| Compound | Symmetry | Theory | Remark | Formation energy per atom [eV/atom] |
|---|---|---|---|---|
| Ti3ON3 | I-43m, #217 | r2SCAN | - | -2.08 |
| ordered Cs0.5Rb0.5SnP | P21/m, #11 | r2SCAN | - | -0.42 |
| C31H41ClCuN5O | P1 | r2SCAN+rVV10 | - | -0.12 |
| MgIr2Sn | P4/mmm | r2SCAN | - | -0.36 |
| KFe12Sn3Sb3 | P-62m, #189 | r2SCAN | - | 0.05 |
| MgPb3S4 | P3m1, #156 | HSE06 | - | -0.66 |
| SrRh2Ga9 | P6/mmm, #191 | r2SCAN | - | -0.46 |
| In3Ga3SSe5 | Cm, #8 | r2SCAN | doubtful: it includes the strain energy of another functional's geometry | -0.67 |